Computed values

MgPtAu2O4 in P2/m / r²SCAN / shear modulus of elasticity 48.5 GPa / modulus of elasticity 132 GPa / Poisson's ratio 0.36 / volumetric mass density 11 g/cm3 / bulk modulus under hydrostatic loading 143 GPa / universal anisotropy index A^U 1.5
D019 YAl3 in P63/mmc / r²SCAN / shear modulus of elasticity 45 GPa / modulus of elasticity 113 GPa
Ba2Ir3As4 in Fmmm / r²SCAN / shear modulus of elasticity 23.0 GPa / modulus of elasticity 59.8 GPa / Poisson's ratio 0.30 / volumetric mass density 8.97 g/cm3 / bulk modulus under hydrostatic loading 42.6 GPa / universal anisotropy index A^U 1.5
Sc4Ir7Sn6 in Im-3m / r²SCAN / shear modulus of elasticity 89.8 GPa / modulus of elasticity 228 GPa / Poisson's ratio 0.27 / volumetric mass density 11.9 g/cm3 / bulk modulus under hydrostatic loading 166 GPa / universal anisotropy index A^U 0.04
Hf2Ag3 in P4/nmm / r²SCAN / shear modulus of elasticity 51.9 GPa / modulus of elasticity 137 GPa / Poisson's ratio 0.32 / volumetric mass density 12 g/cm3 / bulk modulus under hydrostatic loading 130 GPa / universal anisotropy index A^U 2.3
Ni2TaAl in P63/mmc / r²SCAN / shear modulus of elasticity 106 GPa / modulus of elasticity 271 GPa / Poisson's ratio 0.28 / volumetric mass density 10.2 g/cm3 / bulk modulus under hydrostatic loading 208 GPa / universal anisotropy index A^U 0.12
Zr2Pd4Cu3 in C2/m / r²SCAN / shear modulus of elasticity 50.5 GPa / modulus of elasticity 137 GPa / Poisson's ratio 0.36 / volumetric mass density 9.75 g/cm3 / bulk modulus under hydrostatic loading 166 GPa / universal anisotropy index A^U 1.7
CaLaNiZn in Amm2 / r²SCAN / shear modulus of elasticity 17.3 GPa / modulus of elasticity 45.7 GPa / Poisson's ratio 0.32 / volumetric mass density 5.16 g/cm3 / bulk modulus under hydrostatic loading 42.7 GPa / universal anisotropy index A^U 0.48
Y5MgS6 in C2/m / r²SCAN / shear modulus of elasticity 50.0 GPa / modulus of elasticity 128 GPa / Poisson's ratio 0.28 / volumetric mass density 4.44 g/cm3 / bulk modulus under hydrostatic loading 95.0 GPa / universal anisotropy index A^U 1.6
BaIn2As2 in P2_1/m / r²SCAN+rVV10 / shear modulus of elasticity 25.6 GPa / modulus of elasticity 63.9 GPa / Poisson's ratio 0.25 / volumetric mass density 5.88 g/cm3 / bulk modulus under hydrostatic loading 40.7 GPa / universal anisotropy index A^U 1.1
Sr3Mn2ScO9 in P-3m1 / r²SCAN+U / shear modulus of elasticity 105 GPa / modulus of elasticity 260 GPa / Poisson's ratio 0.24 / volumetric mass density 5.26 g/cm3 / bulk modulus under hydrostatic loading 167 GPa / universal anisotropy index A^U 0.05
CaAu3Ga in Pa-3 / r²SCAN / shear modulus of elasticity 30.1 GPa / modulus of elasticity 78.9 GPa / Poisson's ratio 0.31 / volumetric mass density 12 g/cm3 / bulk modulus under hydrostatic loading 69.2 GPa / universal anisotropy index A^U 0.39